Task: estimate the DFT-r2SCAN result for ScIrF6 (R-3).
Answer: energy above hull 20 meV/atom, cohesive energy 4.93 eV/atom, density 5.41 g/cm³ and formation energy with spin-orbit coupling -2.892 eV/atom

Q: What does DFT-r2SCAN give for Zr4Pd2O (Fd-3m)?
A: The energy above hull is 3 meV/atom, the cohesive energy is 6.07 eV/atom and the density is 8.07 g/cm³.